First-principles data

P3221 SiO2(01-11) on Ia-3 In2O3(100)
functional: r2SCAN+rVV10 with HSE06 band edges
valence offset (film less substrate): -2.44 eV
conduction offset (film less substrate): 2.82 eV

Na2CuP in Cmcm
functional: DFT (r2SCAN)
mean longitudinal polar phonon: 27 meV

I-42d ZnCN2(110) on Fd-3m Si(111)
functional: r2SCAN+rVV10 with HSE06 band edges
valence offset (film less substrate): -2.44 eV
conduction offset (film less substrate): 1.37 eV

Pnma TiSi(110) on F-43m TiCoSb(110)
functional: r2SCAN+rVV10
remark: this method failed a lab check: work of separation
work of separation: 2.65 J/m²

La3Ga2Ge2 in C2/m
functional: DFT (r2SCAN)
shear modulus: 41.0 GPa
Young's modulus: 102 GPa
Poisson ratio: 0.25
density: 6.41 g/cm³
hydrostatic bulk modulus: 66.6 GPa
universal anisotropy index: 0.81

MgTe (magnesium telluride) in P4/nmm, No. 129
functional: r2SCAN+rVV10
energy above hull: 96 meV/atom
cohesive energy: 3.09 eV/atom
density: 4.01 g/cm³
formation energy with spin-orbit coupling: -0.924 eV/atom
expt.: MgTe (phase not stated): cohesive energy = 571 kJ/mol (heats of formation), density = 3.86 g/cm³, formation enthalpy = -50 kcal/mol (298 K)

C7H4AgNO5 in P2_1/c, No. 14
functional: r2SCAN+rVV10
energy of formation: -0.35 eV per atom

YbBe2Si2 (ytterbium beryllium silicide) in P4/nmm, No. 129
functional: DFT (r2SCAN)
plasma frequency: 3.39 eV
rms Fermi velocity: 5.18 ×10⁵ m/s
resistivity times mean free path: 23.7 ×10⁻¹⁶ Ω m²
lowest plasma frequency: 2.23 eV
highest plasma frequency: 3.84 eV
resistivity times mean free path along best axis: 18.7 ×10⁻¹⁶ Ω m²

amorphous Si0.5B0.45Ti0.05Ox
functional: r2SCAN+rVV10
remark: a learned potential made the glass; the cells have voids; this method failed its lab check; its conductivities tend to be low
Allen-Feldman thermal conductivity at 300 K: 0.726 W/(m K)
thermal diffusivity at 300 K: 0.441 mm²/s

Rb5SiO4(OH) in C2/m, No. 12
functional: DFT (r2SCAN)
bulk modulus: 33 GPa

intermetallic Ta3VMn8 in P3m1, No. 156
functional: DFT (r2SCAN)
shear modulus: 107 GPa
Young's modulus: 249 GPa

(010) intermetallic RhPd5 surface in Cmmm, No. 65, 17.4 Å slab
functional: r2SCAN+D3(BJ)-ATM
work function: 4.99 eV